With r²SCAN+rVV10, we obtain for monoclinic Ba2AgGaN in P21/m an E_above_hull of 71 meV atom⁻¹, a cohesive energy of the solid of 3.59 eV atom⁻¹, a DOS at the Fermi level of 0.42 per eV per atom, a bare linear specific-heat coefficient γb of 4.90 mJ/(mol K²) and a mass density of 5.71 g cm⁻³.
Calculations on monoclinic Pd2InGa in P21 with r2SCAN yield an E_above_hull of 29 meV atom⁻¹, a cohesive energy of the solid of 3.94 eV atom⁻¹, a DOS at the Fermi level of 0.29 per eV per atom, a bare linear specific-heat coefficient γb of 2.72 mJ/(mol K²) and a mass density of 10.06 g cm⁻³.
Calculations on orthorhombic BaSrSb3 in Pnna with r²SCAN+rVV10 yield an E_above_hull of 38 meV atom⁻¹, a cohesive energy of the solid of 3.49 eV atom⁻¹, a DOS at the Fermi level of 0.30 per eV per atom, a bare linear specific-heat coefficient γb of 3.55 mJ/(mol K²), a mass density of 5.65 g cm⁻³ and a SOC-corrected formation energy of -0.979 eV atom⁻¹.
With r2SCAN, we obtain for Co2SbTe in P-6m2 an E_above_hull of 114 meV atom⁻¹, a cohesive energy of the solid of 3.59 eV atom⁻¹, a DOS at the Fermi level of 0.52 per eV per atom, a bare linear specific-heat coefficient γb of 4.92 mJ/(mol K²), a mass density of 8.34 g cm⁻³ and a SOC-corrected formation energy of -0.015 eV atom⁻¹.
Calculations on tetragonal MgCuZn in P-4m2 with r2SCAN yield an E_above_hull of 25 meV atom⁻¹, a cohesive energy of the solid of 2.54 eV atom⁻¹, a DOS at the Fermi level of 0.24 per eV per atom, a bare linear specific-heat coefficient γb of 1.71 mJ/(mol K²) and a mass density of 5.69 g cm⁻³.
Calculations on hexagonal Zr6InBi2 in P-62m with r2SCAN yield an E_above_hull of 13 meV atom⁻¹, a cohesive energy of the solid of 4.95 eV atom⁻¹, a DOS at the Fermi level of 0.34 per eV per atom, a bare linear specific-heat coefficient γb of 7.29 mJ/(mol K²), a mass density of 8.40 g cm⁻³ and a SOC-corrected formation energy of -0.367 eV atom⁻¹.
Calculations on MgRhIr2B in P4/mmm with r2SCAN yield an E_above_hull of 85 meV atom⁻¹, a cohesive energy of the solid of 5.87 eV atom⁻¹, a DOS at the Fermi level of 0.40 per eV per atom, a bare linear specific-heat coefficient γb of 4.70 mJ/(mol K²), a mass density of 12.76 g cm⁻³ and a SOC-corrected formation energy of -0.333 eV atom⁻¹.
With r2SCAN, we obtain for cubic BaCa3Ir in Pm-3m an E_above_hull of 63 meV atom⁻¹, a cohesive energy of the solid of 3.29 eV atom⁻¹, a DOS at the Fermi level of 0.47 per eV per atom, a bare linear specific-heat coefficient γb of 5.60 mJ/(mol K²), a mass density of 4.06 g cm⁻³ and a SOC-corrected formation energy of -0.184 eV atom⁻¹.
Calculations on trigonal Mg3Pt2 in P-3m1 with r2SCAN yield an E_above_hull of 71 meV atom⁻¹, a cohesive energy of the solid of 4.05 eV atom⁻¹, a DOS at the Fermi level of 0.37 per eV per atom, a bare linear specific-heat coefficient γb of 4.30 mJ/(mol K²), a mass density of 8.38 g cm⁻³ and a SOC-corrected formation energy of -0.712 eV atom⁻¹.
With r2SCAN, we obtain for tetragonal MoFe3Pt12 in P4/mmm an E_above_hull of 16 meV atom⁻¹, a cohesive energy of the solid of 5.77 eV atom⁻¹, a DOS at the Fermi level of 0.67 per eV per atom, a bare linear specific-heat coefficient γb of 25.1 mJ/(mol K²), a mass density of 18.25 g cm⁻³ and a SOC-corrected formation energy of -0.269 eV atom⁻¹.
With r2SCAN, we obtain for tetragonal Ba2AgIn4Sn3 in P-4m2 an E_above_hull of 59 meV atom⁻¹, a cohesive energy of the solid of 3.05 eV atom⁻¹, a DOS at the Fermi level of 0.37 per eV per atom, a bare linear specific-heat coefficient γb of 8.8 mJ/(mol K²), a mass density of 6.55 g cm⁻³ and a SOC-corrected formation energy of -0.424 eV atom⁻¹.
In the lab, BaFeO3 (perovskite type) shows a density of 6.303 g/cm³ (X-ray cell volume). With r²SCAN+U, we obtain for 6H-BaFeO3 an E_above_hull of 21 meV atom⁻¹, a DOS at the Fermi level of 0.21 per eV per atom, a bare linear specific-heat coefficient γb of 2.45 mJ/(mol K²) and a mass density of 6.24 g cm⁻³.
With r2SCAN, we obtain for Ag4SnF10 in I4/m an E_above_hull of 69 meV atom⁻¹, a cohesive energy of the solid of 3.27 eV atom⁻¹, a DOS at the Fermi level of 0.39 per eV per atom, a bare linear specific-heat coefficient γb of 13.7 mJ/(mol K²), a mass density of 6.18 g cm⁻³ and a SOC-corrected formation energy of -1.703 eV atom⁻¹.
Calculations on orthorhombic Nb6Mo5Al in Immm with r2SCAN yield an E_above_hull of 24 meV atom⁻¹, a cohesive energy of the solid of 6.02 eV atom⁻¹, a DOS at the Fermi level of 0.57 per eV per atom, a bare linear specific-heat coefficient γb of 16.0 mJ/(mol K²) and a mass density of 8.80 g cm⁻³.
Calculations on orthorhombic ScHfCu2Al4 in Amm2 with r2SCAN yield an E_above_hull of 45 meV atom⁻¹, a cohesive energy of the solid of 4.49 eV atom⁻¹, a DOS at the Fermi level of 0.49 per eV per atom, a bare linear specific-heat coefficient γb of 9.20 mJ/(mol K²), a mass density of 5.93 g cm⁻³ and a SOC-corrected formation energy of -0.422 eV atom⁻¹.
Calculations on cubic NiPtCuSn in F-43m with r2SCAN yield an E_above_hull of 114 meV atom⁻¹, a cohesive energy of the solid of 4.56 eV atom⁻¹, a DOS at the Fermi level of 0.47 per eV per atom, a bare linear specific-heat coefficient γb of 4.40 mJ/(mol K²), a mass density of 12.52 g cm⁻³ and a SOC-corrected formation energy of -0.173 eV atom⁻¹.